First-principles data

compound; space group; theory; refractive index along the a axis at 589 nm; refractive index n_b at 589 nm; refractive index along c* at a wavelength of 589 nm
K₅AtO₆; C2/m; r2SCAN shifted to the HSE06 gap; 1.80; 1.80; 1.81